triclinic Ni8SnAs2 in P-1 was studied in MACE-MPA-0 (machine-learned potential), where its unit cell volume equals 138.4 Å³, its number of formula units Z equals 1 and its volume per atom equals 12.58 Å³.
Within vdW-DF2, Janus SnSSe in P3m1 is found to have a unit cell volume (3 atoms) of 84.22 Å³.
La3Hg2Sn4 in C2/m was studied in r2SCAN, where its unit cell volume (18 atoms) equals 533.3 Å³.
monoclinic Rb6H4ClF in C2/m was studied in r2SCAN+D3(BJ), where its unit cell volume (Z = 2) equals 649.5 Å³ and its volume per atom equals 27.06 Å³.
Within PBEsol, rhombohedral Ba3Bi4O9 in R32 is found to have a unit cell volume (hexagonal axes) of 915.1 Å³ and a number of formula units Z of 3.
monoclinic SrAg2Te2 in C2/c was studied in HSE06, where its unit cell volume equals 634.8 Å³ and its number of formula units Z equals 4.
monoclinic ordered Cd0.2Zn0.8Se0.8Te0.2 in Cm was studied in LDA, where its unit cell volume equals 478.7 Å³ and its number of atoms in the cell equals 20.
orthorhombic Fe4CoPt3B4 in Amm2 was studied in PET-OMat-S (machine-learned potential), where its unit cell volume (24 atoms) equals 251.6 Å³.
Within rev-vdW-DF2, imiterite (Ag2HgS2) in P2_1/c is found to have a unit cell volume of 205.7 Å³ and a number of formula units Z of 2.
Ti3VMn4B4 in Amm2 was studied in PBEsol, where its unit cell volume (24 atoms) equals 237.1 Å³.
Within HSE06, Zr2Ti2Si3GeTe4 in Fmm2 (remark: doubtful: it relaxed to a cell whose proportions differ from the given one's by over 8%) is found to have a unit cell volume of 1048 Å³ and a number of atoms in the cell of 48.
Within PET-MAD-S 1.6 (machine-learned potential), tetragonal Ta8Pt in I4/mmm is found to have a unit cell volume of 316.4 Å³ and a number of formula units Z of 2.
Within r2SCAN, Ba2Au3AlGe4 in P-4m2 is found to have a unit cell volume (Z = 1) of 225.6 Å³.
tetragonal CaCrHO2 in P4_2/mnm was studied in r2SCAN+rVV10, where its unit cell volume equals 208.2 Å³ and its number of formula units Z equals 4.
Within PET-MAD-S 1.6 (machine-learned potential), HfZrW2N4 in I-4m2 is found to have a unit cell volume (16 atoms) of 174.3 Å³.
rhombohedral Li3B4O6N in R3 was studied in r2SCAN, where its unit cell volume (hexagonal axes) equals 286.4 Å³ and its number of formula units Z equals 3.
Within MACE-MPA-0 (machine-learned potential), HfTiO4 in Pmn21 is found to have a unit cell volume of 230.8 Å³ and a number of atoms in the cell of 12.
tetragonal ordered Hf0.75Zr0.25C in I4/mmm was studied in PET-OMat-S (machine-learned potential), where its unit cell volume equals 202.6 Å³, its number of atoms in the cell equals 16 and its volume per atom equals 12.66 Å³.
Within rev-vdW-DF2, rhombohedral ReMoS2Se2 in R3m is found to have a unit cell volume (hexagonal axes, 18 atoms) of 344.8 Å³.
Within r2SCAN, rhombohedral HfMo6S8 in R-3 is found to have a unit cell volume (hexagonal axes, 45 atoms) of 781.2 Å³.
Within PBE, tetragonal CaIr2Ge2 in I4/mmm is found to have a unit cell volume (10 atoms) of 183.5 Å³.
trigonal Zr3NbAl2C2 in P3m1 was studied in MACE-MPA-0 (machine-learned potential), where its unit cell volume (Z = 1) equals 132.8 Å³.
cubic ordered Ta0.5Nb0.5W0.5Mo0.5 in F-43m was studied in HSE06, where its unit cell volume (16 atoms) equals 265.1 Å³ and its volume per atom equals 16.57 Å³.
Within PBEsol, orthorhombic scandium tantalate in Pmn2_1 is found to have a unit cell volume of 232.1 Å³, a number of atoms in the cell of 12 and a volume per atom of 19.34 Å³.